Crystal & Symmetry & Case & Method & Remark & Result \\
\hline
Cu$_3$AsSe$_3$S & Cm, monoclinic & - & HSE06 & - & net magnetic moment μ 0.00 μB/atom \\
Hf$_3$FeIr$_2$ & Cmmm, orthorhombic & - & r²SCAN & - & mean Hf Bader volume 13.0 Å³; mean Fe Bader volume 16.5 Å³; mean Ir Bader volume 23.1 Å³ \\
Ca$_2$Si (100)/YOF (0001) & - & - & r²SCAN+rVV10 with HSE06 band edges & - & valence band offset ΔE$_v$ (positive if lower in YOF) 5.78 eV; conduction band offset ΔE$_c$ (positive if lower in YOF) -0.205 eV \\
Ga$_5$AlAs$_6$ & P31m, trigonal & - & PBEsol & - & theoretical bandgap energy 0.58 eV \\
LiF (100)/CuBS$_2$ (110) junction & - & - & r²SCAN+rVV10 & - & work per unit area to separate the interface into two free surfaces 0.219 J/m2; shortest distance across the interface 2.69 angstrom; interface dipole (ID) 0.112 eV \\
Rb$_2$Li$_4$Ac$_2$Bi$_3$Sb & Cm, monoclinic & - & r²SCAN & - & volume 33.4 Å³/atom \\
C$_4$Cl$_4$S$_3$ & P$\bar{1}$, triclinic & - & HISS+SOC & doubtful & directional harmonic mean hole mass ⟨1/m$_h$*⟩⁻¹ 2.396 mₑ \\
Y$_4$AuS$_3$ & Cmmm, orthorhombic & - & r²SCAN & - & reflectance (λ = 450 nm) 37 %; reflectance (λ = 550 nm) 44 %; reflectance (λ = 633 nm) 47 %; reflectance (λ = 650 nm) 47 % \\
CaLa2Co9 & R-3m & - & r²SCAN & - & net magnetic moment μ 1.03 μB/atom \\
Rb$_6$Ag$_2$O & P6$_3$mc, hexagonal & - & r²SCAN & - & bare plasma frequency ω$_{pl}$ 1.84 eV; r.m.s. Fermi speed 3.77 ×10⁵ m/s; figure of merit ρ$_{0λ}$ 56.0 ×10⁻¹⁶ Ω m²; minimum plasma frequency 1.61 eV; highest plasma frequency ω$_p$ in any direction 1.94 eV; ρλ along the most favorable axis 51.1 ×10⁻¹⁶ Ω m² \\
LaPdAgIn & R3m, rhombohedral & - & r²SCAN & - & DOS at the Fermi level 0.93 per eV per atom \\
Na2LaO6I & R-3 & Cl substituting for O, 1 in 18 & r²SCAN & - & theoretical occupied-unoccupied gap 0.738 eV \\